Compound & Symmetry & Functional & Formation energy per atom [eV/atom] \\
\hline
ordered Zr0.5Ti0.5Si2 & F222, no. 22 & PET-OMat-S (machine-learned potential) & -0.51 \\